PBEsol predicts that LuYSi2O7 [C2, monoclinic] (under 3 GPa) has a static dielectric constant κ of 9.0.
r2SCAN+rVV10 predicts that alpha-MgSO4 has a static dielectric constant κ of 6.2. Measurements on MgSO4 (phase not stated) find a static permittivity of 8.2 (293 K, at 500 kHz).
LDA predicts that Cs3As [Fm-3m, cubic] (under 2 GPa) (remark: doubtful) has a static dielectric constant κ of 20.1.
PBE gives vacancy-ordered double perovskite TiK2Cl6 [Fm-3m, cubic] a static dielectric constant κ of 12.9.
LDA gives Mg3S2Se [P-3m1, trigonal] a static dielectric constant κ of 15.0.
r2SCAN+rVV10 predicts that Cs2AgYCl6 [Fm-3m] has a static dielectric constant κ of 8.5.
r2SCAN+rVV10 predicts that K2Li2Be3F10 [Fdd2] has a static dielectric constant κ of 6.1.
PBEsol predicts that corundum-type In2O3 (remark: doubtful) has a static dielectric constant κ of 12.9.
PBE gives AlGaIn2O6 [P-6m2, hexagonal] a static dielectric constant κ of 11.9.
RPBE predicts that C3Si [P-4m2, tetragonal] ((001) biaxial strain, ε = -1%) has a static dielectric constant κ of 8.8.
r2SCAN+rVV10 gives RbBr2 [C2/m, monoclinic] a static dielectric constant κ of 7.9.
PBEsol predicts that Be2KBO3F2 [R32, rhombohedral] (C2 before optimization) has a static dielectric constant κ of 5.7.
r2SCAN gives NaLuW2O8 [I-4] a static dielectric constant κ of 12.1.
PBEsol predicts that ZnSrF4 [Cmc21, orthorhombic] has a static dielectric constant κ of 11.9.
r2SCAN gives AlBiSrO4 [Cm, monoclinic] a static dielectric constant κ of 34.9.
r2SCAN predicts that AlKO2 [I-42d, tetragonal] has a static dielectric constant κ of 8.0.